Computed values

Crystal  Symmetry  System  Theory  Result
In2Se  P-3m1  -  r²SCAN with the coupling to phonons  Sommerfeld constant from r2SCAN with any spin-orbit coupling correction included 3.34 mJ/(mol K²)
MgZr4C3  R-3m  -  r²SCAN with the coupling to phonons  Sommerfeld constant from r2SCAN with any spin-orbit coupling correction included 5.60 mJ/(mol K²)
Ti7TaN8  Fm-3m  -  Eliashberg theory (on r²SCAN's linear response, with PBEsol's spin-orbit correction)  Sommerfeld constant from r2SCAN with any spin-orbit coupling correction included 30.27 mJ/(mol K²); anisotropic Eliashberg Tc with the r2SCAN functional (incl. SOC correction, if any) 17.3 K; dimensionless e-ph coupling constant 0.94; superconducting critical temperature T_c from the isotropic Eliashberg equations 16.8 K; relative width of the superconducting gap distribution on the Fermi surface in r2SCAN, with any spin-orbit coupling correction 35 %; clean-limit λ_L (r2SCAN, SOC-corrected where applicable) 36 nm
Nd5AsSe4  Immm  spin-orbit: if heavy  r²SCAN with the coupling to phonons  Sommerfeld constant from r2SCAN with any spin-orbit coupling correction included 16.98 mJ/(mol K²)
ZrAsSe  P4/nmm  spin-orbit: if heavy  r²SCAN with the coupling to phonons  Sommerfeld constant from r2SCAN with any spin-orbit coupling correction included 3.87 mJ/(mol K²)
ScCoB2  Cmcm  spin-orbit: if heavy  r²SCAN with the coupling to phonons  Sommerfeld constant from r2SCAN with any spin-orbit coupling correction included 5.50 mJ/(mol K²)
HfZrSb  Pnma  -  Eliashberg theory (on r²SCAN's linear response, with PBEsol's spin-orbit correction)  Sommerfeld constant from r2SCAN with any spin-orbit coupling correction included 8.29 mJ/(mol K²); anisotropic Eliashberg Tc with the r2SCAN functional (incl. SOC correction, if any) 0.6 K; dimensionless e-ph coupling constant 0.45; superconducting critical temperature T_c from the isotropic Eliashberg equations 0.5 K; clean-limit λ_L (r2SCAN, SOC-corrected where applicable) 85 nm; ξ_clean (r²SCAN, incl. spin-orbit coupling correction, if any) 526 nm
Zr3Nb2MoO  Fd-3m  spin-orbit: if heavy  r²SCAN with the coupling to phonons  Sommerfeld constant from r2SCAN with any spin-orbit coupling correction included 18.40 mJ/(mol K²)
InTi3N2  P63/mmc  spin-orbit: if heavy  r²SCAN with the coupling to phonons  Sommerfeld constant from r2SCAN with any spin-orbit coupling correction included 13.22 mJ/(mol K²)
La3NiGa10  Pmmm  -  r²SCAN with the coupling to phonons  Sommerfeld constant from r2SCAN with any spin-orbit coupling correction included 14.21 mJ/(mol K²)
Sc3MgAu4  R-3m  -  Eliashberg theory (on r²SCAN's linear response, with PBEsol's spin-orbit correction)  Sommerfeld constant from r2SCAN with any spin-orbit coupling correction included 14.00 mJ/(mol K²); anisotropic Eliashberg Tc with the r2SCAN functional (incl. SOC correction, if any) 1.1 K; dimensionless e-ph coupling constant 0.59; superconducting critical temperature T_c from the isotropic Eliashberg equations 1.1 K; clean-limit λ_L (r2SCAN, SOC-corrected where applicable) 59 nm; ξ_clean (r²SCAN, incl. spin-orbit coupling correction, if any) 427 nm
Sc3ZrC3O  Pm-3m  spin-orbit: if heavy  r²SCAN with the coupling to phonons  Sommerfeld constant from r2SCAN with any spin-orbit coupling correction included 6.85 mJ/(mol K²)
HfIn  P4/mmm  -  Eliashberg theory (on r²SCAN's linear response, with PBEsol's spin-orbit correction)  Sommerfeld constant from r2SCAN with any spin-orbit coupling correction included 3.34 mJ/(mol K²); anisotropic Eliashberg Tc with the r2SCAN functional (incl. SOC correction, if any) 0.0 K; dimensionless e-ph coupling constant 0.31; superconducting critical temperature T_c from the isotropic Eliashberg equations 0.0 K; λ⟨ω²⟩ (r2SCAN, with any SOC correction) 55 meV²; ω_log (r2SCAN, with any SOC correction) 11.6 meV
Hf8N5  P-4m2  -  Eliashberg theory (on r²SCAN's linear response, with PBEsol's spin-orbit correction)  Sommerfeld constant from r2SCAN with any spin-orbit coupling correction included 18.72 mJ/(mol K²); anisotropic Eliashberg Tc with the r2SCAN functional (incl. SOC correction, if any) 3.1 K; dimensionless e-ph coupling constant 0.60; superconducting critical temperature T_c from the isotropic Eliashberg equations 2.6 K; relative width of the superconducting gap distribution on the Fermi surface in r2SCAN, with any spin-orbit coupling correction 64 %; clean-limit λ_L (r2SCAN, SOC-corrected where applicable) 76 nm
La2Rh2Zn  C2/c  -  r²SCAN with the coupling to phonons  Sommerfeld constant from r2SCAN with any spin-orbit coupling correction included 9.68 mJ/(mol K²)
CuGa2Al2  I4/mmm  spin-orbit: if heavy  r²SCAN with the coupling to phonons  Sommerfeld constant from r2SCAN with any spin-orbit coupling correction included 5.67 mJ/(mol K²)